formula; symmetry; method; lowest optical vibration at Γ [cm⁻¹]
Mn2TiO6; P42/mnm; r²SCAN+U; 133